{"formula": "TiBi", "sg": "Pm3̄m", "xc": "SCAN", "mean density of states in a window of roughly ±0.2 eV centred on EF [states/eV per atom]": 1.265, "mean Fermi velocity ⟨vF⟩ [10⁵ m/s]": 3.701}
{"formula": "Cu2ZnGeTe2S2", "sg": "C2", "case": "(111) surface", "xc": "r2SCAN+rVV10", "remark": "may be polar", "surface energy σ [J/m^2]": 0.57}
{"formula": "ordered Mg₀.₇₅Hg₀.₂₅O", "sg": "P3m1", "xc": "vdW-DF3-opt1", "remark": "doubtful: the gap is so narrow that the bands may be inverted", "hole eff. mass (directional harmonic avg.) [m₀]": 0.681}
{"formula": "Rb₂PbCe₂S₆", "sg": "C2/m", "xc": "r2SCAN+rVV10", "a-axis hole mass mh,a [m₀]": 2.5, "hole effective mass along the b axis [m₀]": 3.8}
{"formula": "K₃Dy₂ErO₆", "sg": "C2/m", "xc": "r²SCAN", "effective mass of electrons [m₀]": 0.67}
{"formula": "NaB3O5", "sg": "P21/c", "xc": "revPBE+D3", "ΔHf [eV/atom]": -2.31, "lab value": "formation enthalpy -2299.1 kJ/mol (monoclinic, 298 K)"}
{"formula": "Zn₂TeO₅", "sg": "C2/c", "xc": "r²SCAN", "elastic tensor component C44 [GPa]": 30.4, "elastic tensor component C55 [GPa]": 71.5, "elastic tensor component C66 [GPa]": 52.1, "elastic tensor component C15 [GPa]": 23.2, "elastic tensor component C25 [GPa]": 22.7, "elastic tensor component C35 [GPa]": -18.0}
{"formula": "CrSi₃", "sg": "C2/m", "xc": "r²SCAN", "theoretical density [g/cc]": 3.94, "formation energy ΔEcp relative to the most competing phases [meV atom⁻¹]": 120, "cohesive energy per atom [eV/atom]": 4.45, "total DOS at the Fermi energy [per eV per atom]": 0.16}
{"formula": "Zn₈S₃Se₃Te₂", "sg": "P3m1", "xc": "GGA-PBEsol", "theoretical largest eigenvalue gap in the neighborhood of the Fermi level [eV]": 0.285, "theoretical occupied-unoccupied gap [eV]": 0.285}
{"formula": "KGdTe₄", "sg": "P4/nbm", "xc": "r2SCAN+rVV10", "hull distance [meV atom⁻¹]": 0.0, "cohesive energy per atom [eV/atom]": 3.64, "theoretical density [g/cc]": 5.79, "formation energy with SOC [eV/atom]": -1.093}
{"formula": "platinum(110)/magnesium bismuthate (110) stack", "xc": "r2SCAN+rVV10 with HSE06 band edges", "remark": "this method failed a lab check: a barrier's change between two metals on one substrate", "n-type Schottky barrier height [eV]": -0.899, "p-type Schottky barrier height [eV]": 1.97}
{"formula": "Sc₃MnRh₄", "sg": "P4/mmm", "xc": "r²SCAN", "intensity reflection coefficient at 450 nm [%]": 37, "intensity reflection coefficient at 550 nm [%]": 44, "intensity reflection coefficient at 633 nm [%]": 56, "intensity reflection coefficient at 650 nm [%]": 58}
{"formula": "CaMn₂PN", "sg": "Cmcm", "case": "temperature: 300 K", "xc": "r²SCAN", "a-axis phonon thermal conductivity κph [W/(m·K)]": 11, "lattice thermal conductivity along the b axis [W/(m·K)]": 9.8, "κL,c [W/(m·K)]": 13}
{"formula": "α-V2O5", "sg": "Pmmn", "case": "S on O's site, site 4e at 0.25 0.1 0.49, in the growth that favours it most", "xc": "r2SCAN+rVV10 with HSE06 band edges", "remark": "further charges may be stable", "defect formation energy ΔHD,q (q = +4, EF = EV) [eV]": -4.90, "defect formation energy ΔHD,q (q = +3, EF = EV) [eV]": -2.16, "defect formation energy ΔHD,q (q = +1, EF = EV) [eV]": 2.57, "defect formation energy ΔHD,q (q = 0, EF = EV) [eV]": 4.28}
{"formula": "alpha-pentalithium gallate", "xc": "r²SCAN", "mass-specific isochoric heat capacity at 298 K [kJ/(kg K)]": 1.06}
{"formula": "double perovskite Sr₂MgUO₆", "case": "v_Sr", "xc": "r2SCAN with HSE06 band edges", "(+/−) defect level above the top of the valence band [eV]": 1.07, "(+/−) defect level below the bottom of the conduction band [eV]": 2.96, "(−/2−) defect level above the top of the valence band [eV]": 1.07, "(−/2−) defect level below the bottom of the conduction band [eV]": 2.96}
{"formula": "ZrTiSi₂Se₂", "sg": "P4mm", "xc": "r²SCAN", "shear modulus G [GPa]": 44.8, "Young's modulus E [GPa]": 106, "Poisson's ratio (μ)": 0.18, "theoretical density [g/cc]": 5.40, "B [GPa]": 17.9, "universal elastic anisotropy index": 16}
{"formula": "ZnAlPSe", "sg": "Pmm2", "case": "temperature: 300, grain: 20", "xc": "HSE", "lattice contribution to the thermal conductivity at 300 K, maximum over all directions (Boltzmann transport, HSE06) [W/(m·K)]": 23.77, "orientation-averaged phonon thermal conductivity at 300 K excluding phonon-isotope scattering (BTE with the HSE06 hybrid functional) [W/(m·K)]": 22.27, "four-phonon scattering fraction for heat-carrying phonons at 300 K (BTE, HSE06) [%]": 10.0, "cutoff MFP giving half of the total lattice thermal conductivity at 300 K by the BTE with the HSE06 hybrid functional [nm]": 222.1, "κL along a at 300 K (HSE06, BTE) [W/(m·K)]": 23.77, "BTE-calculated LTC along the b axis at 300 K using HSE06 [W/(m·K)]": 23.52}
{"formula": "SrCaPdAg", "sg": "Amm2", "xc": "r²SCAN", "ρλ along the worst axis [×10⁻¹⁶ Ω m²]": 26.0}
{"formula": "Ba6HfO8", "sg": "Fm-3m", "case": "at 2 GPa", "xc": "HSEsol", "theoretical Eg^dir [eV]": 3.805}
{"formula": "KTmSiS₄", "sg": "P2₁", "xc": "r2SCAN shifted to the HSE06 gap", "remark": "4f levels left out", "E_onset (direct absorption, α = 1/μm) [eV]": 4.21, "theoretical absorption onset energy minus bandgap [eV]": 0.25, "E_onset (direct absorption, α = 10/μm) [eV]": 4.67, "direct contribution to the absorption coefficient at 589 nm [per μm]": 0.00, "η_max of an ideal 0.5 μm thick solar cell (direct transitions only) [%]": 0.0}
{"formula": "zinc-blende AlAs", "sg": "F-43m", "xc": "HSE", "ΔHf [eV/atom]": -0.61, "lab value": "formation enthalpy -27.8 kcal/mol (298 K)"}
{"formula": "Mg3AuSn", "sg": "Pmma", "xc": "r²SCAN", "theoretical E_gap [eV]": 0.00}
{"formula": "BiZnO₂I", "sg": "P2₁/m", "xc": "HSE", "theoretical minimum direct band gap [eV]": 3.57, "theoretical band gap including spin-orbit coupling [eV]": 2.76, "theoretical minimum direct band gap with spin-orbit coupling [eV]": 2.92}
{"formula": "Na2AuCuSe2", "sg": "C2/m", "xc": "SevenNet-0 (machine-learned potential)", "remark": "without LO-TO splitting", "highest phonon wavenumber at q = 0 (without LO–TO splitting) [cm-1]": 284}
{"formula": "ordered Ge₀.₈₇₅Si₀.₁₂₅", "sg": "Cm", "case": "+6.75% shear, axes [100] and [010]", "xc": "GFN1-xTB (tight binding)", "lowest q = 0 optical phonon frequency ν_opt (minus sign if imaginary) [cm-1]": 51.06}
{"formula": "ScIr2O6", "sg": "P-31m", "xc": "PBEsol+DMFT at 600 K, paramagnetic", "effective mass enhancement from dynamical mean-field theory": 1.51, "DMFT-calculated electronic heat capacity coefficient per f.u. [mJ/(mol K²)]": 30.6, "maximum instantaneous local moment along a single axis (DMFT) [Bohr magnetons]": 1.49, "max. long-lived local moment mz (DMFT, PM phase) [Bohr magnetons]": 0.50, "DMFT gap in the paramagnetic phase [eV]": 0.0}
{"formula": "CaCo₃(CO₃)₄", "sg": "P1", "xc": "HSE", "ε∞": 3.03, "refractive index": 1.74, "optical birefringence": 0.204, "below-gap reflectance": 0.073, "clamped-ion polarisability [Å³ per formula unit]": 19.9}
{"formula": "CdGaAsSe", "sg": "R3m", "case": "at the lattice parameters of CdGaAsS", "xc": "r²SCAN", "lowest q = 0 optical phonon frequency ν_opt (minus sign if imaginary) [cm-1]": 37.37}
{"formula": "HfRhPtCu", "sg": "Pmmm", "xc": "r²SCAN", "bare plasma frequency ωpl [eV]": 2.90, "square root of the mean-square Fermi velocity [×10⁵ m/s]": 5.83, "product of resistivity and mean free path [×10⁻¹⁶ Ω m²]": 38.8, "ωp,min [eV]": 2.79, "plasma frequency along the direction where it is highest [eV]": 3.03, "product of resistivity and electron mean free path along the most favourable axis [×10⁻¹⁶ Ω m²]": 38.3}
{"formula": "Hf6NiGe2", "sg": "P-62m", "xc": "r²SCAN", "ΔHf [eV/atom]": -0.56}
{"formula": "Y₂Pt₃InGa₄", "sg": "P4̄m2", "xc": "r²SCAN", "CIELAB lightness": 76, "colour parameter a*": 2, "b* (CIELAB color)": 6, "C*": 7}